Calculated properties

We ran r2SCAN on the strontium nickel iridium oxide Sr₃NiIr₂O₉ (P-3m1, trigonal) and found that its T_MF is 740 K, its Curie–Weiss θ is 672 K and its magnon bandwidth W is 405 meV. When Ni₄PtIn intermetallic (F-43m, cubic) is calculated with r2SCAN, the T_MF is 233 K, the Curie–Weiss θ is 233 K and the magnon bandwidth W is 446 meV. We ran r2SCAN on the strontium copper oxide Sr₂Cu₃O₅ (Cmmm, orthorhombic) and found that its T_MF is 437 K, its Curie–Weiss θ is -302 K, its magnon bandwidth W is 494 meV and its maximum spin wave speed c_max is 200 km/s. When Rb2Co2PdS4 (C2/m) is calculated with r2SCAN, the T_MF is 151 K, the Curie–Weiss θ is 147 K, the magnon bandwidth W is 147 meV and the maximum spin wave speed c_max is 4.0 km/s.